Simulation summary

RbBrCl [I4/mmm] by r2SCAN+rVV10 → m<sub>h</sub> (∥ ab) 5.6 m₀, hole mass parallel to the c-axis 1.1 m₀
CrTaMoO<sub>6</sub> [C2/c] by r2SCAN+U → effective hole mass along a direction tilted 12° from the c axis 1.4 m₀, hole eff. mass (b direction) 2.0 m₀, hole effective mass m<sub>h</sub>* at 12° from the (100) normal 9.0 m₀
8H-ZnS by r²SCAN → m<sub>h</sub> (∥ ab) 1.1 m₀, hole mass parallel to the c-axis 1.3 m₀ [measured: ZnS (wurtzite, P63mc): hole mass 1.4 m_e (along c, A valence band); ZnS (α, P63mc): hole mass 0.5 m_e (in the basal plane)]
InTiIrO6 [P42nm] by r²SCAN → m<sub>h</sub> (∥ ab) 11 m₀, hole mass parallel to the c-axis 1.8 m₀
SrB4S7 [Pmn21] by r²SCAN → hole mass parallel to the c-axis 1.5 m₀, hole eff. mass (b direction) 2.6 m₀, hole effective mass along a 3.6 m₀
PtSiSb [P21/c] by r²SCAN → effective mass of holes in the [10−1] direction 0.15 m₀, hole eff. mass (b direction) 0.38 m₀, effective mass of holes in the [101] direction 0.93 m₀
SrPb<sub>5</sub>Br<sub>12</sub> [C2/m] by r2SCAN+rVV10 → hole effective mass along a 1.7 m₀, hole eff. mass (b direction) 1.9 m₀, effective hole mass along the ab-plane normal 9.9 m₀
Sm<sub>2</sub>UN<sub>4</sub> [Pbam] by r²SCAN → hole eff. mass (b direction) 1.1 m₀, hole mass parallel to the c-axis 1.3 m₀, hole effective mass along a 1.8 m₀
C<sub>18</sub>H<sub>10</sub>BrFNNiS<sub>10</sub> [P1] by r2SCAN+rVV10 → m<sub>h</sub>* at 5° from [01−1] 7.2 m₀
defect chalcopyrite CdIn<sub>2</sub>Te<sub>4</sub> [I-4] by r2SCAN+rVV10 → m<sub>h</sub> (∥ ab) 0.50 m₀, hole mass parallel to the c-axis 0.60 m₀
Mg2PdO4 [Cmmm] by r²SCAN → hole effective mass along a 1.8 m₀, hole eff. mass (b direction) 1.8 m₀, hole mass parallel to the c-axis 2.7 m₀
K<sub>3</sub>In<sub>3</sub>RuO<sub>8</sub> [R-3m] by r²SCAN → m<sub>h</sub> (∥ ab) 6.5 m₀
Cs<sub>2</sub>NiCo<sub>3</sub>F<sub>12</sub> [C2/m] by r2SCAN+U → effective hole mass along a direction tilted 3° from the c axis 15 m₀
CaZnF<sub>4</sub> [P2<sub>1</sub>/c] by r²SCAN → hole eff. mass (b direction) 4.8 m₀, effective mass of holes at 15° to the ab-plane normal 5.1 m₀, m<sub>h</sub>* (15° from a) 10 m₀
Li<sub>2</sub>B<sub>4</sub>O<sub>7</sub> [I4<sub>1</sub>cd] by r²SCAN → m<sub>h</sub> (∥ ab) 6.7 m₀, hole mass parallel to the c-axis 20 m₀
C<sub>28</sub>H<sub>22</sub>CuN<sub>8</sub>O<sub>6</sub> [P-1] by r2SCAN+rVV10 → m<sub>h</sub>* at 23° from [11−1] 16 m₀